First-principles data

compound & symmetry & theory & E above hull [meV atom⁻¹] & cohesive energy E_c [eV atom⁻¹] & ρ_calc [g/cc] \\
\hline
C16H18Cu3N2O18P4 & P-1 & r2SCAN+rVV10 & 210 & 4.95 & 2.36 \\